r²SCAN gives In2Ti2O7 (C2/m) a formation energy from the elements of -2.6 eV/atom.

optB86b-vdW predicts that Cd3BeSeTe3 (R3m) (remark: doubtful: it includes the strain energy of another functional's geometry) has a formation energy from the elements of -0.4 eV/atom.

HSE predicts that Mo6MgCd (Pm-3) (1 + 1 superlattice) has a formation energy from the elements of 0.3 eV/atom.

r²SCAN predicts that ScHf4Se8 (R-3m) has a formation energy from the elements of -1.6 eV/atom.

rMS-RPBEl gives FeRuPt4Ni4 (P4mm) (remark: doubtful: it includes the strain energy of another functional's geometry) a formation energy from the elements of -0.1 eV/atom.

r²SCAN gives Pa2MoSi2 (P4/mbm) a formation energy from the elements of -0.5 eV/atom.

HSE gives Au3Al5 (Pmmm) (remark: doubtful: it includes the strain energy of another functional's geometry) a formation energy from the elements of -0.2 eV/atom.

revTPSS predicts that ZrTiSi2Se2 (P4mm) has a formation energy from the elements of -1.1 eV/atom.

rVV10 gives thiospinel CuRh2S4 a formation energy from the elements of -0.5 eV/atom.

r²SCAN predicts that TlLaSe2 (R-3m) has a formation energy from the elements of -1.7 eV/atom.

r²SCAN gives Ir2Bi5O12 (C2/m) a formation energy from the elements of -1.1 eV/atom.

r²SCAN predicts that CuIn3Sb2Se2 (P-4m2) has a formation energy from the elements of -0.4 eV/atom.

r2SCAN+rVV10 gives CuAg6Pd5Sn4 (Fmm2) (remark: doubtful: it includes the strain energy of another functional's geometry) a formation energy from the elements of -0.2 eV/atom.

r²SCAN gives lutetium lithium fluoride (I41/amd) a formation energy from the elements of -4.0 eV/atom.

GAM predicts that Sr2LaTaSe6 (R-3) has a formation energy from the elements of -1.1 eV/atom.

BLYP predicts that BaZnGa2Cd (I-4m2) (remark: doubtful: it includes the strain energy of another functional's geometry) has a formation energy from the elements of -0.4 eV/atom.